First-principles data

hexagonal YSi2 in No. 191, uniaxially strained by +0.8% along [0001] / r²SCAN / lowest zone-center optical phonon frequency (negative if imaginary): 125.5 cm-1
tetragonal Hf2Co2Pt in No. 127 / r²SCAN / local magnetic moment on Hf: -0.12 μ_B / local magnetic moment on Co: 1.06 μ_B
rhombohedral SrZnPbAs2(0001) surface in No. 166 / r2SCAN+rVV10 / surface energy γ: 0.23 J m⁻²
rhombohedral K2PtTe3O12 in No. 166 / r²SCAN / energy above the hull (EAH): 0.0 meV per atom / atomisation energy per atom: 3.90 eV atom⁻¹ / mass per unit volume: 5.51 g/cm³ / energy of formation including the spin-orbit interaction: -1.211 eV atom⁻¹
rhombohedral Li3TeSe3Cl in No. 160 / r2SCAN+rVV10 shifted to the HSE06 gap / long-wavelength index of refraction: 2.19 / clamped-ion dielectric permittivity ε(∞): 4.80 / n at 589 nm: 2.35 / birefringence Δn at long wavelengths: 0.302 / birefringence (λ = 589 nm): 0.414 / Abbe's number: 8.1
tetragonal Ba4PBiO in No. 107, under +2.25% shear between [100] and [001] / GGA-PBEsol / lowest zone-center optical phonon frequency (negative if imaginary): 25.65 cm-1
TaHfCN in R3m / PBEsol+SOC / density of states within about 0.2 eV of the Fermi energy: 0.297 states/eV per atom / mean magnitude of the group velocity on the Fermi surface: 7.508 10⁵ m/s
triclinic C30H36N2O2 in No. 2 / r2SCAN+rVV10 shifted to the HSE06 gap / long-wavelength index of refraction: 1.79 / clamped-ion dielectric permittivity ε(∞): 3.20 / n at 589 nm: 1.85 / birefringence Δn at long wavelengths: 0.399 / birefringence (λ = 589 nm): 0.491 / Abbe's number: 15